DFT results

With G0W0 with spin-orbit coupling, we obtain for calcium lead aluminum oxide (CaPbAl4O8) (space group Imm2) a calculated band-gap energy of 5.89 eV.